crystal & symmetry & method & remark & result & measured \\
\hline
LiPrPtSn & F-43m, no. 216 & r²SCAN & 4f levels left out & E$_{hull}$ 0.0 meV per atom; volumetric mass density 9.41 g/cm³; SOC-corrected formation energy -0.899 eV/atom & - \\
Ca$_2$ScNbO$_6$ & C2/m, no. 12 & r²SCAN & - & E$_{hull}$ 23 meV per atom; E$_{coh}$ 6.57 eV/atom; volumetric mass density 4.23 g/cm³ & - \\
Tl$_2$Mn$_3$Br$_8$ & C2/m, no. 12 & r2SCAN+U+rVV10 & - & E$_{hull}$ 49 meV per atom; volumetric mass density 4.91 g/cm³; SOC-corrected formation energy -1.103 eV/atom & - \\
FeC$_4$O$_4$Br$_2$ & C2, no. 5 & r2SCAN+U+rVV10 & - & E$_{hull}$ 410 meV per atom; volumetric mass density 2.72 g/cm³ & - \\
LiMnVF$_6$ & P4$_2$nm, no. 102 & r2SCAN+U & - & E$_{hull}$ 8 meV per atom; volumetric mass density 3.59 g/cm³ & LiMnVF6 (trigonal, LiMnGaF6 type, P321): density = 3.705 g/cm³ (X-ray density) \\
Ba$_4$SiBr$_4$ & C2/m, no. 12 & r2SCAN+rVV10 & - & E$_{hull}$ 11 meV per atom; E$_{coh}$ 4.04 eV/atom; volumetric mass density 4.36 g/cm³ & - \\
RbSbP$_2$S$_6$ & P2$_1$, no. 4 & r2SCAN+rVV10 & - & E$_{hull}$ 0.0 meV per atom; E$_{coh}$ 3.51 eV/atom; volumetric mass density 3.02 g/cm³; SOC-corrected formation energy -0.588 eV/atom & - \\
Li$_4$Ba$_3$P$_4$ & Immm, no. 71 & r²SCAN & - & E$_{hull}$ 0.0 meV per atom; E$_{coh}$ 3.42 eV/atom; volumetric mass density 3.76 g/cm³ & - \\
CrICl$_2$ & C2/m, no. 12 & r2SCAN+U+rVV10 & - & E$_{hull}$ 9 meV per atom; volumetric mass density 3.92 g/cm³; SOC-corrected formation energy -1.128 eV/atom & CrICl2 (phase not stated): formation enthalpy = -100 kcal/mol (298 K) \\
Cr2 Mg1 O8 Pb1 & P$\bar{3}$m1, no. 164 & r²SCAN & - & E$_{hull}$ 24 meV per atom; E$_{coh}$ 4.85 eV/atom; volumetric mass density 4.40 g/cm³; SOC-corrected formation energy -1.966 eV/atom & - \\
CrUSe$_4$ & P2/m, no. 10 & r2SCAN+rVV10 & - & E$_{hull}$ 56 meV per atom; E$_{coh}$ 4.51 eV/atom; volumetric mass density 6.45 g/cm³; SOC-corrected formation energy -1.098 eV/atom & - \\
CsCu$_2$SbCl$_6$ & R-3, no. 148 & r2SCAN+rVV10 & - & E$_{hull}$ 99 meV per atom; E$_{coh}$ 3.07 eV/atom; volumetric mass density 3.14 g/cm³; SOC-corrected formation energy -1.098 eV/atom & - \\
PbRhH$_2$F$_8$ & C2/m, no. 12 & r2SCAN+rVV10 & - & E$_{hull}$ 67 meV per atom; E$_{coh}$ 3.62 eV/atom; volumetric mass density 5.09 g/cm³; SOC-corrected formation energy -1.864 eV/atom & - \\
Sr$_2$Ca$_3$Ag$_2$ & C2/m, no. 12 & r²SCAN & - & E$_{hull}$ 18 meV per atom; E$_{coh}$ 2.40 eV/atom; volumetric mass density 3.34 g/cm³ & - \\
Na$_2$LaYS$_4$ & P2/m, no. 10 & r²SCAN & - & E$_{hull}$ 12 meV per atom; E$_{coh}$ 4.88 eV/atom; volumetric mass density 3.46 g/cm³ & - \\
BaLuIO$_6$ & P312, no. 149 & r²SCAN & - & E$_{hull}$ 0.0 meV per atom; E$_{coh}$ 4.81 eV/atom; volumetric mass density 5.97 g/cm³; SOC-corrected formation energy -2.061 eV/atom & - \\